Simulation summary

rVV10 run on gallium nitride (P-6m2, hexagonal) finished: unit cell volume (4 atoms) = 56.75 Å³
DFT-PBE run on Ru3Nb2Ge2 (R3m, rhombohedral) finished: unit cell volume (hexagonal axes, Z = 3) = 338.5 Å³